Computed values

* Li5P2 in R-3m: r²SCAN M$_{tot}$ per f.u. 0.00 Bohr magnetons
* Sr7LaIr4Ta4O24 in R3: r²SCAN M$_{tot}$ per f.u. 0.00 Bohr magnetons
* Cs4ZrTe3Se in Pnma: r²SCAN M$_{tot}$ per f.u. 0.00 Bohr magnetons
* GdV$_{2}$O$_{4}$ in Fddd: r²SCAN+U M$_{tot}$ per f.u. 0.00 Bohr magnetons
* Sc$_{2}$V$_{3}$O$_{8}$ in C2/m: r²SCAN (remark: other calculations of this phase find no net moment) M$_{tot}$ per f.u. 5.00 Bohr magnetons
* Al$_{4}$SbP$_{3}$ in Amm2: r²SCAN+rVV10 M$_{tot}$ per f.u. 0.00 Bohr magnetons
* Sr$_{2}$Rh$_{4}$NiP$_{3}$ in P-4m2: GGA-PBEsol M$_{tot}$ per f.u. 0.23 Bohr magnetons
* Pu$_{3}$Br$_{3}$F$_{5}$ in P-62m: r²SCAN+rVV10 M$_{tot}$ per f.u. 16.00 Bohr magnetons
* Mn$_{2}$FeZnC in P4/mmm: SCAN (remark: other calculations of this phase find no net moment) M$_{tot}$ per f.u. 8.41 Bohr magnetons
* Y3Ni2RhSb3 in Pnma: r²SCAN M$_{tot}$ per f.u. 0.00 Bohr magnetons
* ZrAuGa in P-6m2: GGA-PBEsol M$_{tot}$ per f.u. 0.00 Bohr magnetons
* Ce$_{6}$PaO$_{12}$ in R-3: r²SCAN+U M$_{tot}$ per f.u. 5.00 Bohr magnetons